Calculated properties

Ca₄MgS₅ (#71) | r²SCAN (remark: doubtful) | electron effective mass 0.43 electron masses
Ba₂Mg₃Ga₂ (#12) | r²SCAN | electrons per atom (filled shells, Ba 5p) 6.0 | band centre from the Fermi level (filled shells, Ba 5p) -14.10 eV | electrons per atom (filled shells, Ga 4s) 1.7 | band centre from the Fermi level (filled shells, Ga 4s) -5.82 eV | electrons per atom (filled shells, Ga 4p) 3.6 | band centre from the Fermi level (filled shells, Ga 4p) -1.41 eV
Tl₂BiAuCl₆ (#1) | r2SCAN+rVV10 | field gradient Vzz (Bi) 5.51 ×10²¹ V/m² | field gradient's asymmetry (Bi) 0.52 | quadrupole coupling size (Bi) 56.2 MHz | highest NQR line (Bi) 9.16 MHz
wurtzite gallium(III) nitride (#186), Fe_{Ga}-Ca_{Ga} complex | HSE (remark: shallow levels aren't counted) | highest stable charge 1 e | lowest stable charge -1 e
PdPtSi (#189) | r²SCAN | unscreened plasma energy of free electrons 3.86 eV | least unscreened plasma energy over polarisations 3.65 eV | lowest plasmon 16.76 eV | plasmonic quality −ε1/ε2 at 633 nm 0.24 | sunlight absorbed by an opaque piece 45 % | daylight through a 10 nm film 26 %
CaCN₂ (calcium carbodiimide) (#166), Mn_{Ca} center | r2SCAN with HSE06 band edges | transition level above valence band (+2/+1) 0.48 eV | transition level below conduction band (+2/+1) 4.34 eV | transition level above valence band (+1/0) 1.13 eV | transition level below conduction band (+1/0) 3.68 eV
Ni2CrSnO6 (R3) | r2SCAN+U | elastic constant (C11) 331 GPa | elastic constant (C12) 160 GPa | elastic constant (C13) 144 GPa | elastic constant (C33) 302 GPa | elastic constant (C44) 100 GPa | elastic constant (C14) -5.1 GPa
monoclinic hafnium dioxide, S_{O}-Al_{Hf} complex | r²SCAN (remark: the host may rearrange around Al_Hf–S_O(+5); Al_Hf–S_O(+5) may not be converged; the host may rearrange around S_O(+6); S_O(+6) may not be converged; a level of Al_Hf–S_O may be missing) | binding energy (positive if they attract) (Al_Hf(-1) + S_O(+6) → Al_Hf–S_O(+5)) 3.61 eV
La₅PdGa₂ (#55) | r²SCAN | permittivity at 633 nm (ε1) -5.4 | permittivity at 633 nm (ε2) 20
tetragonal Nb₅Ge₃, dilute Sb impurity | r²SCAN (remark: it replaces Ge; with a chemical potential of -1.01 eV for the replaced atom) | heat of solution from its element -0.30 eV
Rb₂Ta₃MoO₁₂ (#166) | r²SCAN | magnetic moment 0.06 μB per atom
Zr₂TiZn₃ (101) (#123), 12.2 Å thick layer | HISS | calculated band gap 0.00 eV
SnTeSe4 (P2/m), electrons | HSE06+SOC | highest power factor over relaxation time (300 K) 2.8 ×10¹⁰ W/(m K² s) | highest power factor over relaxation time (600 K) 10 ×10¹⁰ W/(m K² s) | highest power factor over relaxation time (900 K) 22 ×10¹⁰ W/(m K² s)
RbCaF₃(100) covered by hexagonal C(0001) | r2SCAN+rVV10 with HSE06 band edges (remark: this method failed a lab check: a barrier's change between two metals on one substrate) | electron barrier 4.99 eV | hole barrier 3.73 eV
YAg(SO4)2 (P21/m) | r²SCAN | electron mass (along b) 0.47 m_e | electron mass (normal to the bc plane) 0.70 m_e | electron mass (along c) 0.85 m_e
Ag2GeSe2S (Cmc21), holes | HSE06+SOC | highest power factor over relaxation time (with a coefficient of at least 100 microvolt per K, 600 K) 20 ×10¹⁰ W/(m K² s)
Ba₂CuZn₆Al (#166) | r²SCAN | unscreened plasma energy of free electrons 3.18 eV | least unscreened plasma energy over polarisations 2.99 eV | lowest plasmon 10.60 eV | plasmonic quality −ε1/ε2 at 633 nm 0.32 | sunlight absorbed by an opaque piece 36 % | daylight through a 10 nm film 22 %
Ir₃AuZn₄ (#139) | r²SCAN | bulk modulus 206 GPa
La3Ni2B2N3 (I4/mmm) | r²SCAN | thermal expansion at 300 K (a) 6.3 ppm/K | thermal expansion at 300 K (b) 6.3 ppm/K | thermal expansion at 300 K (c) 17.9 ppm/K
Ba₂AgCo₃F₁₂ (#12) | r2SCAN+U | hole mass (at 24° from the normal to the ab plane) 17 m_e | hole mass (along b) 39 m_e
Se₂S (#4) | r2SCAN+SOC | valence spin splitting 150 meV | conduction spin splitting 88 meV
α-magnesium pyrovanadate (#14), self-trapped hole (STH) | r²SCAN | trapping energy 0.53 eV | level above valence band 1.36 eV | distortion energy 0.83 eV | hopping barrier 0.21 eV
double perovskite Nd₂CoMnO₆ | r2SCAN+U | vibrational free energy (50 K) 62 meV/atom | vibrational free energy (100 K) 60 meV/atom | vibrational free energy (200 K) 51 meV/atom | vibrational free energy (298 K) 34 meV/atom | vibrational free energy (600 K) -55 meV/atom | vibrational free energy (1000 K) -228 meV/atom
Sr₂Mg₂As₃ (#12) | HSE | calculated least direct gap 1.10 eV